Within r²SCAN, ZrTaN [P4/nmm] is found to have an unscreened plasma frequency of 5.3 eV, an rms Fermi velocity √⟨v_F²⟩ of 0.60 ×10⁶ m/s, a N(E_F) for both spins of 0.43 per eV per atom, a λ_e-ph of 0.52, a transport electron-phonon coupling constant of 0.63 and a phonon energy at which the cumulative transport electron-phonon coupling reaches half its total of 22 meV.
Within HSE06, Co2(SeO3)Cl2 [P21/m] is found to have a calculated min. direct gap of 4.11 eV.
Within r²SCAN, IrCo6Ag5 [Cmmm] is found to have a density of states within about 0.4 eV of the Fermi energy of 0.632 states/eV per atom, a degree of spin polarisation around E_F of -59.13 % and a max. atomic spin moment m_s of 2.072 μ_B.
B2 NiAl was studied in r2SCAN+rVV10, where its calculated band gap equals 0.00 eV. Experimentally, NiAl (Pm-3m) has a band gap of 0 eV (CsCl structure, metallic, no gap).